DFT results

Boltzmann equation in the hybrid HSE06, with La's mass set to 88.9 run on La2BeO4 [Pnma], temperature: 300, grain: 20, mass of: La, mass: 88.9 finished: share of the lattice thermal conductivity that is tunnelling between modes at 300 K by the Boltzmann equation in HSE06, with one element's mass changed = 11.00 %, share of the heat-carrying phonons' scattering that is by four-phonon collisions at 300 K by the Boltzmann equation in HSE06, with one element's mass changed = 7.0 %, free path beyond which half of the heat is carried at 300 K by the Boltzmann equation in HSE06, with one element's mass changed = 30.6 nm, lattice thermal conductivity along a at 300 K by the Boltzmann equation in HSE06, with one element's mass changed = 3.20 W/(m K), lattice thermal conductivity along b at 300 K by the Boltzmann equation in HSE06, with one element's mass changed = 6.03 W/(m K), lattice thermal conductivity along c at 300 K by the Boltzmann equation in HSE06, with one element's mass changed = 3.27 W/(m K)